First-principles data

Calculations on WFe3 in Pm-3m with r²SCAN yield a unit cell volume (4 atoms) of 47.89 Å³.
Calculations on K3AlH6 (potassium aluminum hexahydride) in I4/mmm with r²SCAN yield a unit cell volume (20 atoms) of 308.4 Å³.
With SevenNet-l3i5 (machine-learned potential), we obtain for Ag3Cu2Lu6Zn in I4mm a cell volume V (Z = 2) of 513.9 Å³.
Calculations on ClGdMoO4 in C2/m with r²SCAN yield a unit cell volume of 498.1 Å³ and a number of formula units Z of 4.
With r²SCAN, we obtain for AsI2RbSr2 in C2/m a unit-cell volume (24 atoms) of 1132 Å³.
With HSE06, we obtain for AuCuLi8 in I41/a a cell volume of 652.1 Å³, a number of formula units Z of 4 and a volume per atom of 16.30 Å³.
With PBE, we obtain for rocksalt titanium(III) nitride a cell volume (Z = 4) of 76.72 Å³.
With HISS, we obtain for Al2In3Sb6Ti in Pmm2 a volume of the conventional unit cell of 386.8 Å³ and a number of atoms in the cell of 12.
Calculations on SmMn2AlAs in I4mm with SevenNet-0 (machine-learned potential) yield a unit-cell volume (10 atoms) of 171.1 Å³ and a volume per atom of 17.11 Å³.
With r²SCAN, we obtain for Cs4Mo3O20W3 in C2 a unit cell volume of 1178 Å³ and a number of formula units Z of 2.
With PBEsol, we obtain for half-Heusler LiZnAs in F-43m a volume of the conventional unit cell of 203.5 Å³, a number of atoms in the cell of 12 and a volume per atom of 16.96 Å³.
Calculations on Zn8SeTe7 in Fmm2 with r²SCAN yield a volume of the conventional unit cell of 1777 Å³ and a number of formula units Z of 4.
Calculations on MgO5Si2 in Ima2 with HSEsol yield a cell volume V of 762.2 Å³ and a number of atoms in the cell of 64.
With PBEsol, we obtain for AgCa4N2Ti in Amm2 a unit cell volume of 333.2 Å³ and a number of atoms in the cell of 16.
Calculations on Ge3La2SiZn4 in P-4m2 with r²SCAN yield a unit cell volume (10 atoms) of 196.1 Å³.
Calculations on Ca2Cl6Pb in P-62m with r2SCAN+rVV10 yield a conventional cell volume of 210.7 Å³ and a number of atoms in the cell of 9.